Calculated properties

HSE06 predicts that hexagonal TiO2 (titanium(IV) oxide) in P6_222 has a volume of the conventional unit cell of 175.6 Å³, a number of atoms in the cell of 9 and a volume per atom of 19.51 Å³.